First-principles data

Cu2NiMn3O8 in R-3m | r2SCAN | total spin moment per formula unit 7.0 μB
TlSbF4 in P21/c | r2SCAN | magnetic moment 0.00 μB per formula unit
C<sub>8</sub>H<sub>32</sub>B<sub>6</sub>CrO<sub>2</sub> in P2<sub>1</sub>/c, monoclinic | PBEsol (remark: not the ground state; doubtful: the run may have ended in a false, metastable or unconverged electronic or spin state) | total magnetic moment 2.00 μB/formula unit
ScSiB in Imma, orthorhombic | r2SCAN | magnetic moment 0.00 μB per formula unit
Cr2NiAg in P4/mmm | HSE03 | total magnetic moment per formula unit 0.00 μB
Cs<sub>2</sub>SrCaBi<sub>2</sub> in Pmc2<sub>1</sub>, orthorhombic | r²SCAN+rVV10 | total magnetic moment 0.00 μB/formula unit
cobalt(II) oxide (CoO) in P6<sub>3</sub>/mmc, hexagonal | r²SCAN+U | total magnetic moment 0.00 μB per formula unit
L10 NiFe in P4/mmm, tetragonal | HSE03 (remark: doubtful: it relaxed to a cell whose proportions differ from the given one's by over 8%) | total magnetic moment 4.12 μB per formula unit
CoRh<sub>6</sub>Au in P4/mmm, tetragonal | HISS (remark: not the ground state) | net magnetic moment 0.34 μB/formula unit
CsKHfO<sub>3</sub> in Cc, monoclinic | r2SCAN | magnetic moment 0.00 μB/formula unit
VMo<sub>3</sub>N<sub>4</sub> in P6<sub>3</sub>mc, hexagonal | r2SCAN | total spin moment per formula unit 0.29 μB
Cs<sub>2</sub>BiIO<sub>6</sub> in Fm-3m, cubic | r²SCAN+rVV10 | total magnetic moment 0.00 μB/formula unit
Cu<sub>2</sub>PSe<sub>4</sub>F in C2, monoclinic | r²SCAN+rVV10 | total magnetic moment 0.00 μB/formula unit
SrCaZnBiAs in P3m1, trigonal | HSE06 | magnetic moment 0.00 μB per formula unit
CdCl2-type nickel chloride in R-3m, rhombohedral | LAK | net magnetic moment 2.00 μB per formula unit
HfCo<sub>2</sub>B<sub>2</sub> in I4/mmm, tetragonal | r2SCAN | total spin moment per formula unit 0.00 μB
BaPtBe in Cmce, orthorhombic | r²SCAN+rVV10 | total spin moment per formula unit 0.00 μB
YPt<sub>2</sub>Zn<sub>4</sub> in P4<sub>2</sub>/mnm, tetragonal | r2SCAN | net moment 0.00 μB/formula unit
CaHgCd<sub>2</sub>Se<sub>4</sub> in I-42m, tetragonal | r²SCAN+rVV10 | net magnetic moment 0.00 μB/formula unit
HfTaMoS6 in R3 | PBEsol | net moment per formula unit 0.00 μB
Mn<sub>5</sub>Fe<sub>2</sub>Ni<sub>3</sub> in P4/mmm, tetragonal | HSE06 (remark: another spin order may be lower) | net magnetic moment 21.0 μB per formula unit
K<sub>2</sub>YNi<sub>4</sub>Ge<sub>4</sub> in I4/mmm, tetragonal | r²SCAN+rVV10 | net magnetic moment per f.u. 0.00 μB
SrMgCl<sub>4</sub> in I4<sub>1</sub>/a, tetragonal | r²SCAN+rVV10 | total magnetic moment per formula unit 0.00 μB
Ca<sub>7</sub>Ge<sub>3</sub>P<sub>2</sub> in Cmmm, orthorhombic | r2SCAN | total magnetic moment per formula unit 0.00 μB
Al<sub>4</sub>O<sub>2</sub>(BO<sub>4</sub>)(BO<sub>3</sub>) in Cmc2<sub>1</sub>, orthorhombic | HSE06 | magnetic moment 0.00 μB/formula unit
Ta4MoFe in P4/mmm | r2SCAN | total spin moment 0.00 μB/formula unit
monoclinic silver manganese fluoride AgMnF4 in P2_1/c | PBE | magnetic moment per formula unit 4.00 μB
double perovskite LiLa<sub>2</sub>RuO<sub>6</sub> | HSE06 (remark: not the ground state) | total magnetic moment 3.0 μB per formula unit
Zr2CuAs in P21/m | r2SCAN | total magnetic moment per formula unit 0.00 μB
Ir<sub>2</sub>Al<sub>3</sub>Si in Cm, monoclinic | r2SCAN | net magnetic moment 0.00 μB per formula unit
ScRuAs in P-62m, hexagonal | r2SCAN | magnetic moment 0.00 μB per formula unit
sylvanite AgAuTe<sub>4</sub> | r²SCAN+rVV10 | magnetic moment 0.00 μB per formula unit